CaMgAl₂Si₂N₆ (P2₁) by r2SCAN => conventional cell volume (Z = 2) 267.4 Å³, volume per atom 11.14 Å³
Hf₃ZrRu₄ (C2/m) by PET-OMAD-S (machine-learned potential) => conventional cell volume 530.5 Å³, number of formula units Z 4, volume per atom 16.58 Å³